tetragonal MnIrZn₂ [P4/mmm] was studied in r²SCAN, where its net magnetic moment equals 0.00 μB/formula unit.
Within r²SCAN, CoPt9In2 [P4/mmm] is found to have a total magnetic moment per formula unit of 3.38 μB.
Within r2SCAN+rVV10, trigonal BiPtI [P-3m1] is found to have a magnetic moment per formula unit of 0.00 μB.
Ba3SiO5 [I4/mcm] was studied in r2SCAN+rVV10, where its total spin moment equals 0.00 μB per formula unit.